Simulation summary

- Y3C2 in P-3m1: r²SCAN r2SCAN electron-phonon resistivity at 300 K in the lowest-resistivity direction, including any SOC correction 29.54 μΩ-cm